First-principles data

| Formula | Space group | Functional | Remark | Result |
|---|---|---|---|---|
| face-centered cubic Zr | - | EAM (force field) | - | unit cell volume (4 atoms) 93.06 Å³; volume per atom 23.27 Å³ |
| LaCo₂Si | R3̄m | r²SCAN | - | conventional cell volume (hexagonal axes) 206.7 Å³; number of atoms in the cell 12; volume per atom 17.22 Å³ |
| wurtz-stannite MnCu₂SiS₄ | - | PBEsol | - | unit cell volume (16 atoms) 284.5 Å³; volume per atom 17.78 Å³ |
| Ga₃Ge₂ | C2 | r²SCAN | - | unit cell volume 3381 Å³; number of formula units Z 32 |
| CsKS | P4/nmm | HSE06 | - | cell volume 218.5 Å³; number of atoms in the cell 6 |
| TiS₂ | P3̄m1 | r2SCAN+rVV10 | - | volume of the conventional unit cell 57.82 Å³; number of atoms in the cell 3 |
| Rb₂TlSn₄ | I4mm | PBE | - | volume of the unit cell 1254 Å³; number of atoms in the cell 28; volume per atom 44.80 Å³ |
| Mg₂PbH₆ | P3̄1m | PBEsol | - | conventional cell volume 111.3 Å³; number of atoms in the cell 9 |
| Ni₂Cu₂InSb | P6̄m2 | PBEsol | - | volume of the unit cell (Z = 1) 84.78 Å³ |
| NiNb₂N₄ | P1̄ | r²SCAN | - | unit-cell volume 82.46 Å³; number of formula units Z 1 |
| double perovskite Ba₂YNbO₆ | - | r²SCAN | - | unit cell volume 605.4 Å³; number of formula units Z 4 |
| K₃CdB₅O₁₀ | P2₁/c | LDA | it relaxed far from the starting structure | cell volume 961.4 Å³; number of formula units Z 4; volume per atom 12.65 Å³ |